{"formula": "SrAs₂O₆", "sg": "P-31m", "xc": "r2SCAN+rVV10", "unit cell volume [Å³]": 111.1, "number of formula units Z": 1}
{"formula": "Al₃Ga₅Se₇S", "sg": "P3m1", "xc": "rev-vdW-DF2", "unit cell volume [Å³]": 392.9, "number of atoms in the cell": 16}
{"formula": "MoTiB₂C", "sg": "R3m", "xc": "DFT (PBEsol)", "unit cell volume (hexagonal axes, 15 atoms) [Å³]": 136.2}
{"formula": "σ-AlNb₂", "xc": "r2SCAN meta-GGA", "unit cell volume (30 atoms) [Å³]": 512.7}